Simulation summary

r2SCAN meta-GGA predicts that Zr3Ti2Pt3 (P63/mcm) has a total magnetic moment per formula unit of 0.00 μB. r2SCAN+rVV10 predicts that Mn2SnSeS3 (Amm2) has a total magnetic moment per formula unit of 0.00 μB. r2SCAN+rVV10 gives tetragonal K₄Re₂OCl₁₀ (No. 139) a magnetic moment of 0.00 μB per formula unit. DFT (PBEsol) gives LiCuSn (P63/mmc) a magnetic moment of 0.00 μB per formula unit. r2SCAN meta-GGA predicts that orthorhombic Cr₂Rh₃ (No. 63) has a net moment of 0.00 μB/formula unit. DFT-LDA gives tetragonal TiRhAl₂ (No. 139) (remark: another spin order may be lower) a total spin moment of 1.26 μB/formula unit. r2SCAN meta-GGA predicts that tetragonal Mn₂Ga₅ (No. 127) (remark: the magnetic order is undecided) has a total spin moment of 5.13 μB/formula unit. r2SCAN meta-GGA gives monoclinic Pb₂YSbO₆ (No. 15) a total spin moment of 0.00 μB/formula unit. r2SCAN meta-GGA predicts that cubic Nb₂TcOs (No. 225) has a total spin moment of 0.00 μB per formula unit. r2SCAN meta-GGA gives TaRhSb (F-43m) a net magnetic moment of 0.8 μB/formula unit. r2SCAN meta-GGA gives trigonal LiYTe₂ (No. 164) a net magnetic moment per f.u. of 0.00 μ_B. r2SCAN meta-GGA gives monoclinic EuSc₃S₆ (No. 11) a net magnetic moment per f.u. of 0.00 μ_B.